DFT results

Formula & Space group & lab value & Theory & Formation energy from the elements [eV per atom] \\
\hline
AlAsO$_{4}$ & P1 & AlAsO4 (P3121): formation enthalpy -1431.1 kJ/mol (298.15 K) & MACE-MPA-0 (machine-learned potential) & -2.02 \\
Ti$_{11}$O$_{18}$ & P1 & - & r²SCAN & -3.20 \\